Simulation summary

When Pd2VMo2Se10 (P-3m1) is calculated with rVV10 (remark: another spin order may be lower), the magnetic moment is 1.14 μB/formula unit.

When Ca2CdS3 (Fdd2) is calculated with r²SCAN, the magnetic moment is 0.00 μB/formula unit.

When nickel orthovanadate (Ni3V2O8) (Cmce) is calculated with N12, the magnetic moment is 6.00 μB/formula unit.

When NP-LaPdSn is calculated with PBE, the magnetic moment is 0.00 μB/formula unit.